Calculations on a europium-on-barium substitution in Ba₄B₂ON₄ in Cmce (8f site, fractional coordinates 0, 0.19, 0.31) with r2SCAN with HSE06 band edges (remark: further charges may be stable) yield a no-phonon line energy for electron trapping by the defect in charge state +1 of 2.19 eV, a lattice relaxation energy for electron capture by the +1 charge state of 0.79 eV, an average phonon energy for electron capture in charge state +1 of 45 meV, a lower limit on the Huang–Rhys factor for electron capture by a center of charge +1 of 17.8, a classical energy barrier to non-radiative electron capture by the defect in charge state +1 of 0.61 eV and a peak photon energy emitted if electron capture by the +1 charge state is radiative of 1.39 eV.

With r2SCAN with HSE06 band edges, we obtain for arsenic at an interstitial site in ferroelectric lithium tantalate in R3c a no-phonon line energy for hole trapping by the defect in charge state +4 of 2.92 eV, a structural relaxation energy after a defect of charge +4 captures a hole of 1.37 eV, a luminescence band maximum for radiative capture of a hole by the defect with charge +4 of 1.55 eV and a photoluminescence linewidth at room temperature for recombination of a valence-band hole with the defect in charge state +4 of 0.80 eV.

Calculations on an arsenic-on-tellurium substitution in Ba₃Te₂O₉ in P6₃/mmc with r2SCAN with HSE06 band edges (remark: further charges may be stable) yield a no-phonon line energy for electron trapping by the defect in charge state 0 of 2.95 eV, a lattice relaxation energy for electron capture by the 0 charge state of 1.30 eV, an average phonon energy for electron capture in charge state 0 of 50 meV, a lower limit on the Huang–Rhys factor for electron capture by a center of charge 0 of 26.0, a classical energy barrier to non-radiative electron capture by the defect in charge state 0 of 0.52 eV and a peak photon energy emitted if electron capture by the 0 charge state is radiative of 1.65 eV.

With r2SCAN+rVV10 with HSE06 band edges, we obtain for a selenium-site vacancy in yttrium(III) selenide (Y₂Se₃) in Fddd (site multiplicity 16, Wyckoff letter e, coordinates 0.37 0.12 0.12) (remark: further charges may be stable) a no-phonon line energy for hole trapping by the defect in charge state +1 of 1.37 eV, a structural relaxation energy after a defect of charge +1 captures a hole of 0.70 eV, an average vibrational quantum for hole capture by a center of charge +1 of 20 meV, a HR factor S, lower limit (h⁺ capture, charge state +1) of 34.7, a classical activation barrier to radiationless hole capture at a centre of charge +1 of 0.16 eV and a luminescence band maximum for radiative capture of a hole by the defect with charge +1 of 0.66 eV.

With r2SCAN+rVV10 with HSE06 band edges, we obtain for a molybdenum antisite on the sulfur site in rhombohedral molybdenum disulphide (Wyckoff position 3a (0, 0, 0.25)) a no-phonon line energy for hole trapping by the defect in charge state -1 of 0.85 eV, a structural relaxation energy after a defect of charge -1 captures a hole of 0.13 eV, an average vibrational quantum for hole capture by a center of charge -1 of 17 meV, a luminescence band maximum for radiative capture of a hole by the defect with charge -1 of 0.72 eV and a photoluminescence linewidth at room temperature for recombination of a valence-band hole with the defect in charge state -1 of 0.20 eV.

With r2SCAN with HSE06 band edges, we obtain for an oxygen-site vacancy in CaSiB₂O₆ in R3̄ a no-phonon line energy for electron trapping by the defect in charge state +1 of 4.10 eV, a lattice relaxation energy for electron capture by the +1 charge state of 1.97 eV, an average phonon energy for electron capture in charge state +1 of 82 meV, a lower limit on the Huang–Rhys factor for electron capture by a center of charge +1 of 23.9, a classical energy barrier to non-radiative electron capture by the defect in charge state +1 of 0.58 eV and a peak photon energy emitted if electron capture by the +1 charge state is radiative of 2.13 eV.

With r2SCAN+rVV10 with HSE06 band edges, we obtain for hydrogen at an interstitial site in NbSeCl₃ in P2/c a no-phonon line energy for electron trapping by the defect in charge state +1 of 0.97 eV, a lattice relaxation energy for electron capture by the +1 charge state of 0.23 eV, an average phonon energy for electron capture in charge state +1 of 32 meV, a lower limit on the Huang–Rhys factor for electron capture by a center of charge +1 of 7.3, a classical energy barrier to non-radiative electron capture by the defect in charge state +1 of 0.58 eV and a peak photon energy emitted if electron capture by the +1 charge state is radiative of 0.74 eV.

With r2SCAN with HSE06 band edges, we obtain for a cobalt-on-calcium substitution in CaSrNF in R3m a no-phonon line energy for hole trapping by the defect in charge state 0 of 1.68 eV, a structural relaxation energy after a defect of charge 0 captures a hole of 0.74 eV, an average vibrational quantum for hole capture by a center of charge 0 of 55 meV, a HR factor S, lower limit (h⁺ capture, charge state 0) of 13.4, a classical activation barrier to radiationless hole capture at a centre of charge 0 of 0.30 eV and a luminescence band maximum for radiative capture of a hole by the defect with charge 0 of 0.94 eV.

With r2SCAN with HSE06 band edges, we obtain for an aluminum interstitial in α-aluminium fluoride (remark: further charges may be stable) a no-phonon line energy for hole trapping by the defect in charge state +2 of 6.22 eV, a structural relaxation energy after a defect of charge +2 captures a hole of 3.20 eV, an average vibrational quantum for hole capture by a center of charge +2 of 50 meV, a HR factor S, lower limit (h⁺ capture, charge state +2) of 63.4, a classical activation barrier to radiationless hole capture at a centre of charge +2 of 0.71 eV and a luminescence band maximum for radiative capture of a hole by the defect with charge +2 of 3.02 eV.

With r2SCAN with HSE06 band edges, we obtain for a scandium-on-calcium substitution in fluorite calcium fluoride a no-phonon line energy for hole trapping by the defect in charge state 0 of 7.59 eV, a structural relaxation energy after a defect of charge 0 captures a hole of 1.59 eV, an average vibrational quantum for hole capture by a center of charge 0 of 49 meV, a HR factor S, lower limit (h⁺ capture, charge state 0) of 32.1, a classical activation barrier to radiationless hole capture at a centre of charge 0 of 5.67 eV and a luminescence band maximum for radiative capture of a hole by the defect with charge 0 of 6.00 eV.

Calculations on La on Sc's site in orthorhombic LaScO3 in Pnma with r2SCAN with HSE06 band edges yield a no-phonon line energy for electron trapping by the defect in charge state +1 of 5.16 eV, a lattice relaxation energy for electron capture by the +1 charge state of 1.13 eV, an average phonon energy for electron capture in charge state +1 of 55 meV, a lower limit on the Huang–Rhys factor for electron capture by a center of charge +1 of 20.5, a classical energy barrier to non-radiative electron capture by the defect in charge state +1 of 3.60 eV and a peak photon energy emitted if electron capture by the +1 charge state is radiative of 4.03 eV.

Calculations on a fluorine-on-sulfur substitution in GaCu₂BS₄ in I4̄ with r2SCAN with HSE06 band edges (remark: further charges may be stable) yield a no-phonon line energy for electron trapping by the defect in charge state +1 of 1.77 eV, a lattice relaxation energy for electron capture by the +1 charge state of 1.00 eV, an average phonon energy for electron capture in charge state +1 of 28 meV, a lower limit on the Huang–Rhys factor for electron capture by a center of charge +1 of 35.7, a classical energy barrier to non-radiative electron capture by the defect in charge state +1 of 0.14 eV and a peak photon energy emitted if electron capture by the +1 charge state is radiative of 0.76 eV.

Calculations on a sulfur-site vacancy in ordered W₀.₅Mo₀.₅S₂ in P3̄m1 (Wyckoff 2d, x = 1/3, y = 2/3, z = 0.44) with r2SCAN+rVV10 with HSE06 band edges yield a no-phonon line energy for hole trapping by the defect in charge state -1 of 0.91 eV, a structural relaxation energy after a defect of charge -1 captures a hole of 0.06 eV, a luminescence band maximum for radiative capture of a hole by the defect with charge -1 of 0.85 eV and a photoluminescence linewidth at room temperature for recombination of a valence-band hole with the defect in charge state -1 of 0.13 eV.

Calculations on a nitrogen-site vacancy in Ca₄GeN₄ in P2₁/c (site multiplicity 4, Wyckoff letter e, coordinates 0.09 0.75 0.51) with r2SCAN with HSE06 band edges (remark: further charges may be stable) yield a no-phonon line energy for electron trapping by the defect in charge state +2 of 1.62 eV, a lattice relaxation energy for electron capture by the +2 charge state of 0.59 eV, an average phonon energy for electron capture in charge state +2 of 49 meV, a lower limit on the Huang–Rhys factor for electron capture by a center of charge +2 of 12.0, a classical energy barrier to non-radiative electron capture by the defect in charge state +2 of 0.45 eV and a peak photon energy emitted if electron capture by the +2 charge state is radiative of 1.03 eV.

With r2SCAN+rVV10 with HSE06 band edges, we obtain for H vacancy in C10H12La2O16 in P21/c (site 4e at 0.3 0.72 0.01) a no-phonon line energy for hole trapping by the defect in charge state -1 of 3.70 eV, an average vibrational quantum for hole capture by a center of charge -1 of 138 meV, a luminescence band maximum for radiative capture of a hole by the defect with charge -1 of 2.51 eV and a photoluminescence linewidth at room temperature for recombination of a valence-band hole with the defect in charge state -1 of 0.96 eV.

Calculations on a tungsten interstitial in WScN₃ in R3c with r2SCAN with HSE06 band edges (remark: further charges may be stable) yield a no-phonon line energy for hole trapping by the defect in charge state +4 of 1.62 eV, a structural relaxation energy after a defect of charge +4 captures a hole of 0.56 eV, an average vibrational quantum for hole capture by a center of charge +4 of 58 meV, a HR factor S, lower limit (h⁺ capture, charge state +4) of 9.8 and a luminescence band maximum for radiative capture of a hole by the defect with charge +4 of 1.05 eV.

Calculations on an oxygen interstitial in hafnium oxysulfide (HfOS) in P2₁3 with r2SCAN with HSE06 band edges yield a no-phonon line energy for hole trapping by the defect in charge state -2 of 2.57 eV, a structural relaxation energy after a defect of charge -2 captures a hole of 1.37 eV and a photoluminescence linewidth at room temperature for recombination of a valence-band hole with the defect in charge state -2 of 0.66 eV.

Calculations on a carbon-on-oxygen substitution in Ag₂BaO₂ in I4₁/amd with r2SCAN with HSE06 band edges yield a no-phonon line energy for hole trapping by the defect in charge state 0 of 1.54 eV, a structural relaxation energy after a defect of charge 0 captures a hole of 0.42 eV, an average vibrational quantum for hole capture by a center of charge 0 of 60 meV, a classical activation barrier to radiationless hole capture at a centre of charge 0 of 0.76 eV, a luminescence band maximum for radiative capture of a hole by the defect with charge 0 of 1.12 eV and a photoluminescence linewidth at room temperature for recombination of a valence-band hole with the defect in charge state 0 of 0.41 eV.

Calculations on an oxygen interstitial in ordered Ga₁.₅Al₀.₅O₃ in P1̄ with r2SCAN with HSE06 band edges (remark: further charges may be stable) yield a no-phonon line energy for hole trapping by the defect in charge state -2 of 3.13 eV.

With DD-RSH-CAM, we obtain for a scandium-on-tungsten substitution in 2H-tungsten diselenide in P6₃/mmc (remark: further charges may be stable) a no-phonon line energy for electron trapping by the defect in charge state 0 of 1.04 eV, a lattice relaxation energy for electron capture by the 0 charge state of 0.02 eV, a peak photon energy emitted if electron capture by the 0 charge state is radiative of 1.02 eV and an emission FWHM at room temperature for electron capture in charge state 0 of 0.08 eV.

Calculations on an aluminum-site vacancy in ordered In₀.₅Al₀.₅P in P4̄m2 with r2SCAN with HSE06 band edges yield a no-phonon line energy for electron trapping by the defect in charge state -1 of 1.24 eV, a lattice relaxation energy for electron capture by the -1 charge state of 0.20 eV, an average phonon energy for electron capture in charge state -1 of 25 meV and a peak photon energy emitted if electron capture by the -1 charge state is radiative of 1.05 eV.

With hybrid DFT (HSE06), we obtain for N vacancy in Si2ON2 in Cmc21 (remark: further charges may be stable) a no-phonon line energy for hole trapping by the defect in charge state -1 of 3.60 eV, a structural relaxation energy after a defect of charge -1 captures a hole of 1.29 eV, an average vibrational quantum for hole capture by a center of charge -1 of 84 meV, a HR factor S, lower limit (h⁺ capture, charge state -1) of 15.3, a classical activation barrier to radiationless hole capture at a centre of charge -1 of 1.04 eV and a luminescence band maximum for radiative capture of a hole by the defect with charge -1 of 2.32 eV.

With r2SCAN with HSE06 band edges, we obtain for a manganese-on-zirconium substitution in zirconium pyrophosphate (ZrP₂O₇) in Pnnm (remark: further charges may be stable; The perfect crystal gains by a distortion that a defect or a carrier set off in another calculation, so it is probably unstable at 0 K, and these numbers are for the undistorted form) a no-phonon line energy for hole trapping by the defect in charge state -2 of 3.50 eV, a structural relaxation energy after a defect of charge -2 captures a hole of 1.55 eV, an average vibrational quantum for hole capture by a center of charge -2 of 61 meV, a classical activation barrier to radiationless hole capture at a centre of charge -2 of 0.62 eV, a luminescence band maximum for radiative capture of a hole by the defect with charge -2 of 1.95 eV and a photoluminescence linewidth at room temperature for recombination of a valence-band hole with the defect in charge state -2 of 0.79 eV.

Calculations on Li vacancy in Li3BS3 in Pnma (site 8d at 0.17 0.51 0.6) with r2SCAN with HSE06 band edges (remark: further charges may be stable) yield a no-phonon line energy for electron trapping by the defect in charge state 0 of 2.73 eV, a lattice relaxation energy for electron capture by the 0 charge state of 0.91 eV, an average phonon energy for electron capture in charge state 0 of 49 meV, a lower limit on the Huang–Rhys factor for electron capture by a center of charge 0 of 18.8, a classical energy barrier to non-radiative electron capture by the defect in charge state 0 of 0.90 eV and a peak photon energy emitted if electron capture by the 0 charge state is radiative of 1.82 eV.